Simulation summary

1. Li<sub>2</sub>Ge<sub>2</sub>AsP [Pm]: r2SCAN+D3(BJ) (remark: doubtful: it includes the strain energy of another functional's geometry) ΔE<sub>mix</sub> vs. R3m LiGeP and R3m LiGeAs 4.103 meV/atom